ordered Al$_{0.25}$Ga$_{0.75}$P in P$\bar{4}$3m, No. 215 / CHGNet 0.3.0 (machine-learned potential) / cell volume 166.2 Å³ / number of atoms in the cell 8 / volume per atom 20.78 Å³
VNi7 in I4/mmm / r²SCAN / unit cell volume (Z = 2) 170.3 Å³
Fe$_{3}$PtB$_{2}$ in Fmm2, No. 42 / r²SCAN / unit cell volume (24 atoms) 240.8 Å³
C$_{2}$H$_{8}$ClNOSi in P$\bar{1}$, No. 2 / HSE06+D3(BJ) / cell volume V 301.2 Å³ / number of atoms in the cell 28 / volume per atom 10.76 Å³
ordered Zr$_{0.5}$Ti$_{0.5}$O$_{2}$ in P2/c, No. 13 / PET-OMat-S (machine-learned potential) / cell volume 157.8 Å³ / number of atoms in the cell 12
NaBe$_{2}$F$_{5}$ in C2, No. 5 / r2SCAN+rVV10 / cell volume V 189.3 Å³ / number of formula units Z 2
LuPaPt$_{2}$ in Amm2, No. 38 / PBEsol / unit cell volume 167.1 Å³ / number of atoms in the cell 8 / volume per atom 20.89 Å³
H$_{3}$Cu$_{2}$O$_{3}$I in R$\bar{3}$m, No. 166 / r²SCAN / unit cell volume (hexagonal axes, 54 atoms) 643.2 Å³ / volume per atom 11.91 Å³
Ti2Ni3Si4 in P-3m1 / r²SCAN / volume of the unit cell (9 atoms) 126.4 Å³
AuBGeO4 in I-4 / MACE-MPA-0+D3(BJ) (machine-learned potential) / cell volume 174.5 Å³ / number of formula units Z 2
WMoRu$_{5}$Rh in Amm2, No. 38 / r2SCAN+SOC / volume of the conventional unit cell 224.1 Å³ / number of atoms in the cell 16
Ge$_{3}$SiO$_{8}$ in C2/m, No. 12 / PBEsol / unit cell volume 218.1 Å³ / number of formula units Z 2
Ga$_{5}$N$_{4}$As in R3m, No. 160 / PET-MAD-S 1.6 (machine-learned potential) / volume of the conventional unit cell (hexagonal axes) 395.0 Å³ / number of formula units Z 3
ScIrCu in Imma, No. 74 / r²SCAN / unit cell volume 185.0 Å³ / number of formula units Z 4
Ga$_{2}$Al$_{2}$P$_{3}$Cl$_{3}$ in C2, No. 5 / PET-OMat-S (machine-learned potential) / unit cell volume 415.1 Å³ / number of atoms in the cell 20
Zn3SeTe2 in P3m1 / r²SCAN / unit cell volume 159.6 Å³ / number of formula units Z 1
Ru$_{2}$PtNi in Cmmm, No. 65 / LDA / unit cell volume (8 atoms) 103.3 Å³ / volume per atom 12.92 Å³
ZrSnSe$_{4}$ in Pmn2$_{1}$, No. 31 / optB88-vdW / volume of the conventional unit cell 325.1 Å³ / number of atoms in the cell 12
Mg$_{3}$HgS$_{4}$ in Cmmm, No. 65 / PBEsol / unit cell volume 293.3 Å³ / number of formula units Z 2 / volume per atom 18.33 Å³
K$_{3}$ZnCl$_{5}$ in I4/mcm, No. 140 / PET-OMat-S (machine-learned potential) / unit cell volume 1060 Å³ / number of atoms in the cell 36 / volume per atom 29.46 Å³
Na$_{2}$HPO$_{4}$ (dibasic sodium phosphate) in P2$_{1}$, No. 4 / r²SCAN / cell volume (Z = 2) 178.6 Å³
MoTaNbC$_{3}$ in P3m1, No. 156 / r²SCAN / unit cell volume 65.57 Å³ / number of atoms in the cell 6 / volume per atom 10.93 Å³
AcWN$_{3}$ in R3c, No. 161 / r²SCAN / unit cell volume (hexagonal axes) 407.4 Å³ / number of formula units Z 6 / volume per atom 13.58 Å³
K3YSi2O7 in P63/mmc / r²SCAN / volume of the unit cell 407.2 Å³ / number of formula units Z 2
SrCu$_{2}$O$_{2}$ in I4$_{1}$/amd, No. 141 / vdW-DF3-opt2 / volume of the unit cell 289.9 Å³ / number of atoms in the cell 20
LuSb3O6 in R-3 / r²SCAN / conventional cell volume (hexagonal axes) 961.8 Å³ / number of formula units Z 6 / volume per atom 16.03 Å³
HgBa2Ca2Mn3O8 in P4/mmm / PBEsol / unit cell volume 238.0 Å³ / number of atoms in the cell 16
Cs$_{2}$CuVSe$_{4}$ in Fddd, No. 70 / PBE / volume of the conventional unit cell 2165 Å³ / number of atoms in the cell 64 / volume per atom 33.83 Å³
Cs$_{2}$FeAuF$_{6}$ in P4/mmm, No. 123 / r2SCAN+U / conventional cell volume 185.8 Å³ / number of atoms in the cell 10
C$_{17}$H$_{14}$O$_{4}$ in P$\bar{1}$, No. 2 / r2SCAN+rVV10 / conventional cell volume (70 atoms) 611.8 Å³
CuZnSeBr in P3m1, No. 156 / r²SCAN / conventional cell volume 273.7 Å³ / number of atoms in the cell 12 / volume per atom 22.81 Å³
Li$_{2}$BaPb in Pmmn, No. 59 / r²SCAN / volume of the conventional unit cell 233.8 Å³ / number of atoms in the cell 8 / volume per atom 29.22 Å³